Task: estimate the r²SCAN+rVV10, against HSE06's band edges result for Zn_i in rhombohedral ordered Sn0.25Ge0.75Te (R3m, no. 160).
Answer: defect donor level below the conduction band edge 0.20 eV and min(E_T − E_V, E_C − E_T) for the deepest defect level 0.03 eV

Task: estimate the r²SCAN, against HSE06's band edges result for K_i in ordered Hf0.5Zr0.5O2 (P-4m2, no. 115).
Answer: defect donor level below the conduction band edge 1.12 eV, min(E_T − E_V, E_C − E_T) for the deepest defect level 1.12 eV and acceptor level position above E_v 5.37 eV

Task: estimate the r²SCAN, against HSE06's band edges result for Mg_Sc in orthorhombic Ba5O14Sc6 (Cmc21, no. 36).
Answer: defect donor level below the conduction band edge 3.87 eV

Q: What does r²SCAN, against HSE06's band edges give for Cr_Al in tetragonal ordered Al2CSe0.5S0.5 (I-4, no. 82)?
A: The defect donor level below the conduction band edge is 0.82 eV, the acceptor level position above E_v is 2.26 eV and the min(E_T − E_V, E_C − E_T) for the deepest defect level is 0.82 eV.

Task: estimate the a hydrogen-like model (on r²SCAN's band mass) result for P_i in monoclinic Cd5O6Zn (C2/m, no. 12) (remark: a hydrogen-like estimate).
Answer: defect donor level below the conduction band edge 0.00 eV and min(E_T − E_V, E_C − E_T) for the deepest defect level 0.10 eV